Computed values

When Pd3Ga (space group Pm-3m) is calculated with LAK, the unit cell volume is 63.31 Å³ and the number of formula units Z is 1.
We ran r2SCAN on CSiO4 (space group P-6m2) and found that its conventional cell volume is 159.0 Å³ and its number of formula units Z is 2.
When NbRu2Al (space group Fm-3m) is calculated with LDA, the volume of the unit cell is 226.9 Å³ and the number of formula units Z is 4.
We ran LDA on SbNbTe4 (space group P-6m2) and found that its cell volume V is 161.6 Å³ and its number of formula units Z is 1.
When HfRhP (space group Pnma) is calculated with r2SCAN, the cell volume V is 179.3 Å³ and the number of formula units Z is 4.
We ran r2SCAN on Hf2Zr2C3O (space group C2/m) and found that its cell volume V is 201.1 Å³ and its number of atoms in the cell is 16.
We ran r2SCAN on AgIr2F11 (space group I4/mcm) and found that its cell volume V is 842.8 Å³ and its number of formula units Z is 4.
We ran r2SCAN on VCoB4 (space group P6/mmm) and found that its conventional cell volume is 44.70 Å³ and its number of formula units Z is 1.
We ran PBEsol on Ti3TaSi4 (space group Pmmm) and found that its unit-cell volume (8 atoms) is 116.0 Å³ and its volume per atom is 14.49 Å³.
We ran HSE06 on Ga3Mo4Se11 (space group P321) and found that its unit cell volume (36 atoms) is 906.1 Å³.
When Mg3Ga2O6 (space group R3m) is calculated with PET-MAD-S 1.6 (machine-learned potential), the volume of the unit cell (hexagonal axes) is 364.9 Å³ and the number of atoms in the cell is 33.
When copper aluminium ditelluride (space group P-4m2) is calculated with HSE06, the unit cell volume (Z = 1) is 110.4 Å³ and the volume per atom is 27.59 Å³.
When In4C3H10SF12 (space group Cm) is calculated with r2SCAN, the volume of the unit cell is 710.4 Å³ and the number of atoms in the cell is 60.
We ran rigid-ion Morse (force field) on LiNbO3-type magnesium titanium trioxide and found that its conventional cell volume (hexagonal axes) is 308.6 Å³ and its number of atoms in the cell is 30.
We ran PBEsol on Y3LuTe2SeS (space group Pm) and found that its volume of the unit cell (Z = 1) is 195.5 Å³.
We ran N12 on Cr4CN (space group I-4m2) and found that its unit cell volume (12 atoms) is 114.4 Å³.
When dimolybdenum nitride (space group Pmmn) is calculated with SevenNet-l3i5 (machine-learned potential), the unit cell volume is 73.37 Å³ and the number of atoms in the cell is 6.
We ran PBEsol on lithium orthothiostannate (space group C2/c) and found that its conventional cell volume (36 atoms) is 674.6 Å³ and its volume per atom is 18.74 Å³.
When YTiBr6 (space group R3) is calculated with rVV10, the unit-cell volume (hexagonal axes, Z = 3) is 740.6 Å³ and the volume per atom is 30.86 Å³.
When CePd2Ga3 (space group P6/mmm) is calculated with r2SCAN, the conventional cell volume (Z = 1) is 107.6 Å³.
When Ca3IrAl3Si2 (space group P-62m) is calculated with rVV10, the volume of the unit cell (9 atoms) is 180.5 Å³.
We ran PBE on fluorite-type nickel disilicide and found that its unit-cell volume is 162.0 Å³ and its number of atoms in the cell is 12.
We ran PET-OMat-S (machine-learned potential) on CaLaZn2As2 (space group P-3m1) and found that its volume of the unit cell is 136.6 Å³ and its number of atoms in the cell is 6.
We ran PBEsol on Sn3Si5 (space group P-43m) and found that its cell volume is 200.1 Å³ and its number of atoms in the cell is 8.
We ran PBEsol on HfZr3Se8 (space group Cmmm) and found that its unit-cell volume is 540.5 Å³, its number of formula units Z is 2 and its volume per atom is 22.52 Å³.
When Ba2GeSiP4 (space group C2/c) is calculated with r2SCAN, the unit cell volume is 1629 Å³ and the number of formula units Z is 8.
We ran LDA on CuAl2AsSe2 (space group I-4m2) and found that its volume of the conventional unit cell (Z = 2) is 258.2 Å³ and its volume per atom is 21.51 Å³.
We ran PBE+SOC on Bi (space group C2/m) and found that its cell volume V is 139.5 Å³ and its number of atoms in the cell is 4.
When Sc4SiPS2 (space group F222) is calculated with PBEsol, the cell volume is 576.9 Å³ and the number of formula units Z is 4.
We ran PET-MAD-S 1.6 (machine-learned potential) on In5PAs3Sb (space group Cm) and found that its unit cell volume (20 atoms) is 580.4 Å³.
When Sc2Cu4As5 (space group I4/mmm) is calculated with r2SCAN, the volume of the conventional unit cell (Z = 2) is 361.7 Å³ and the volume per atom is 16.44 Å³.
We ran PET-OMat-S (machine-learned potential) on Mg8Ru4Al3In (space group Imm2) and found that its volume of the unit cell is 585.7 Å³ and its number of formula units Z is 2.